Computed values

Compound; Symmetry; Functional; Hole Fröhlich polaron binding energy [meV]; Binding energy E_b of the Frohlich electron polaron [meV]
Zn2CdMgTe4; I-42m, #121; DFT-r2SCAN; 18; 9
Al2Ca5Sb6; Pbam, #55; DFT-r2SCAN; 13; 11
t-Te; -; DFT-r2SCAN; 1; 1